Simulation summary

Within r2SCAN+rVV10, Sr5Sn3 (space group I4/mcm, #140) is found to have an E_form of -0.8 eV atom⁻¹. a 4H-SiC crystal grown in hydrogen (10^−1 bar, 1725 °C, anion share 0.9) with Al incorporated at 10^20.3 cm⁻³ was studied in r2SCAN (remark: hydrogen from H2 or its compound with the anion, whichever gives it the lower chemical potential), where its log10 of the p-type carrier density in 1/cm³ equals 20.11, its acceptor level above the valence band maximum equals 0.160 eV, its log10 dopant solubility [cm^-3] equals 20.19 and its dopant supersaturation equals 0.113 eV. Within DFT (r2SCAN), Li6CaBr8 (space group Fm-3m, #225) is found to have a magnetization M of 0.0 μ_B/atom. LuMgCuAs2 (space group P3m1) was studied in hybrid DFT (HSE06), where its computed direct gap E_g^dir equals 1.97 eV, its mass per unit volume equals 6.79 g/cc and its formation energy with respect to competing phases equals 15 meV atom⁻¹.